Calculated properties

## Hf5C4N [Immm], dilute vanadium-on-hafnium substitution
DFT (r2SCAN) results
remark: with a chemical potential of -2.23 eV for the replaced atom
solution enthalpy referenced to the pure solute element: -0.20 eV

## hexagonal Mn3Ge [P6_3/mmc], isolated Sn impurity
DFT (r2SCAN) results
remark: it replaces Ge; with a chemical potential of -0.48 eV for the replaced atom
solution enthalpy referenced to the pure solute element: 0.19 eV

## In4As3Se [I-42m], dilute Al solute
r2SCAN+rVV10 results
remark: it replaces Se; with a chemical potential of -1.31 eV for the replaced atom
solution enthalpy referenced to the pure solute element: -1.12 eV

## face-centered cubic gold, isolated Mn impurity
DFT (r2SCAN) results
remark: it replaces Au
solution enthalpy referenced to the pure solute element: -0.87 eV
solution enthalpy at the solid solubility limit: 0.13 eV
solute-induced volume change: -1.8 Å³ per solute atom
impurity moment μ_imp: 4.4 Bohr magnetons

## scandium digermanide (ScGe2) [Cmcm], isolated Ga impurity
DFT (r2SCAN) results
remark: it replaces Ge; with a chemical potential of 0.0 eV for the replaced atom
solution enthalpy referenced to the pure solute element: 0.02 eV

## MoCoB [Pnma], isolated Mn impurity
DFT (r2SCAN) results
remark: it replaces Mo; with a chemical potential of -0.58 eV for the replaced atom
solution enthalpy referenced to the pure solute element: 0.18 eV

## Cu3Al [Pmmn], isolated Pd impurity
DFT (r2SCAN) results
remark: it replaces Cu; with a chemical potential of -0.07 eV for the replaced atom
solution enthalpy referenced to the pure solute element: -0.85 eV

## hexagonal Sb2Te, isolated Se impurity
r2SCAN+rVV10 results
remark: it replaces Te; with a chemical potential of -0.22 eV for the replaced atom
solution enthalpy referenced to the pure solute element: -0.41 eV

## TiVN2 [P4/mmm], isolated Te impurity
DFT (r2SCAN) results
remark: it replaces V; with a chemical potential of -1.68 eV for the replaced atom
solution enthalpy referenced to the pure solute element: 6.85 eV

## PtTe [R-3m], isolated Al impurity
r2SCAN+rVV10 results
remark: it replaces Te; with a chemical potential of -0.73 eV for the replaced atom
solution enthalpy referenced to the pure solute element: -0.80 eV

## Ta4C3N [Pm-3m], dilute oxygen-on-nitrogen substitution
DFT (r2SCAN) results
remark: with a chemical potential of -1.7 eV for the replaced atom
solution enthalpy referenced to the pure solute element: -2.81 eV

## YMg2Cu9 [P6_3/mmc], isolated Si impurity
DFT (r2SCAN) results
remark: it replaces Cu; with a chemical potential of -0.1 eV for the replaced atom
solution enthalpy referenced to the pure solute element: -0.82 eV

## Zr3GaC2 [P6_3/mmc], isolated As impurity
DFT (r2SCAN) results
remark: it replaces Ga; with a chemical potential of -0.84 eV for the replaced atom
solution enthalpy referenced to the pure solute element: -2.29 eV

## MnGaGe [P4/nmm], dilute Ti solute
DFT (r2SCAN) results
remark: it replaces Mn; with a chemical potential of -0.4 eV for the replaced atom
solution enthalpy referenced to the pure solute element: -1.27 eV

## platinum digermanide (PtGe2) [Pnnm], isolated Zr impurity
DFT (r2SCAN) results
remark: it replaces Ge; with a chemical potential of 0.0 eV for the replaced atom
solution enthalpy referenced to the pure solute element: -0.20 eV

## full-Heusler Co2MnAl, isolated Ga impurity
DFT (r2SCAN) results
remark: it replaces Al; with a chemical potential of -1.0 eV for the replaced atom
solution enthalpy referenced to the pure solute element: -0.47 eV

## cubic Laves phase lanthanum dialuminide [Fd-3m], isolated S impurity
DFT (r2SCAN) results
remark: it replaces Al; with a chemical potential of -0.69 eV for the replaced atom
solution enthalpy referenced to the pure solute element: -1.03 eV

## WFe2 [P6_3/mmc], isolated Al impurity
DFT (r2SCAN) results
remark: it replaces Fe; with a chemical potential of 0.0 eV for the replaced atom
solution enthalpy referenced to the pure solute element: -0.95 eV